{"formula": "In4BP3Sb2", "sg": "R3m", "xc": "PET-MAD-S 1.6 (machine-learned potential)", "unit cell volume (hexagonal axes, Z = 3) [Å³]": 789.3, "volume per atom [Å³]": 26.31}
{"formula": "Co", "sg": "Im-3m", "xc": "DFT (r2SCAN)", "volume of the conventional unit cell [Å³]": 21.91, "number of atoms in the cell": 2, "volume per atom [Å³]": 10.95}
{"formula": "Sr2HgMoO6", "sg": "I4/m", "xc": "DFT (PBEsol)", "unit cell volume (Z = 2) [Å³]": 275.7, "volume per atom [Å³]": 13.78}
{"formula": "SnGe9Si2", "sg": "P3m1", "xc": "DFT-LDA", "unit-cell volume (12 atoms) [Å³]": 275.1}
{"formula": "Sc2AlN3", "sg": "P-3m1", "xc": "DFT (PBEsol)", "cell volume (Z = 2) [Å³]": 122.4, "volume per atom [Å³]": 10.20}
{"formula": "TmPd2Si2", "sg": "I4/mmm", "xc": "DFT (PBE)", "unit cell volume [Å³]": 169.4, "number of formula units Z": 2, "volume per atom [Å³]": 16.94}
{"formula": "KReF8", "sg": "P4/nmm", "xc": "DFT (r2SCAN)", "conventional cell volume (20 atoms) [Å³]": 265.4}
{"formula": "orthorhombic inverse perovskite Sr3SiO", "xc": "hybrid DFT (HSE06)", "unit cell volume [Å³]": 512.2, "number of formula units Z": 4}
{"formula": "Zn6GeO8", "sg": "Fm-3m", "xc": "DFT (r2SCAN)", "volume of the unit cell (60 atoms) [Å³]": 612.6, "volume per atom [Å³]": 10.21}
{"formula": "CrNiSTe", "sg": "P3m1", "xc": "DFT (PBEsol)", "conventional cell volume [Å³]": 64.09, "number of formula units Z": 1, "volume per atom [Å³]": 16.02}
{"formula": "Ag6SbAsO8", "sg": "P23", "xc": "DFT-LDA", "cell volume (16 atoms) [Å³]": 222.7}
{"formula": "zinc rhodium oxide spinel", "xc": "hybrid DFT (HSE06)", "conventional cell volume (56 atoms) [Å³]": 613.8, "volume per atom [Å³]": 10.96}
{"formula": "Rb2PdF6", "sg": "Fm-3m", "xc": "rev-vdW-DF2", "cell volume (36 atoms) [Å³]": 633.7}
{"formula": "hafnium indium carbide MAX phase", "sg": "P63/mmc", "xc": "DFT (PBE)", "unit cell volume (8 atoms) [Å³]": 142.2, "volume per atom [Å³]": 17.78}
{"formula": "manganese mononitride (MnN)", "sg": "I4/mmm", "xc": "TM", "cell volume (4 atoms) [Å³]": 35.45}
{"formula": "Sc4Sb3Se", "sg": "Pmm2", "xc": "DFT (PBEsol)", "cell volume [Å³]": 190.6, "number of formula units Z": 1}
{"formula": "titanite-type CaSi2O5", "xc": "r2SCAN+rVV10", "cell volume [Å³]": 318.7, "number of formula units Z": 4, "volume per atom [Å³]": 9.960}
{"formula": "Pb2Si3CGe4", "sg": "R3m", "xc": "DFT (PBEsol)", "unit-cell volume (hexagonal axes, 30 atoms) [Å³]": 670.7, "volume per atom [Å³]": 22.36}
{"formula": "SO2", "sg": "P212121", "xc": "PET-MAD-S 1.6+D3(BJ) (machine-learned potential)", "unit-cell volume (Z = 4) [Å³]": 209.2, "volume per atom [Å³]": 17.44}
{"formula": "GaY2BN4", "sg": "Pm", "xc": "DFT (PBEsol)", "volume of the unit cell (8 atoms) [Å³]": 93.69}
{"formula": "YFe2B2C", "sg": "I4/mmm", "xc": "DFT (r2SCAN)", "unit cell volume (Z = 2) [Å³]": 136.3}
{"formula": "Sr2SiS4", "sg": "P21/m", "xc": "PET-OMat-S (machine-learned potential)", "volume of the unit cell (14 atoms) [Å³]": 351.1}
{"formula": "Ge(SeO3)2", "sg": "P21/c", "xc": "r2SCANh", "volume of the conventional unit cell (Z = 2) [Å³]": 253.3, "volume per atom [Å³]": 14.07}
{"formula": "FeMnNi3", "sg": "Cmcm", "xc": "MACE-MPA-0 (machine-learned potential)", "remark": "doubtful: it relaxed to a cell whose proportions differ from the given one's by over 8%", "volume of the conventional unit cell (Z = 4) [Å³]": 230.7}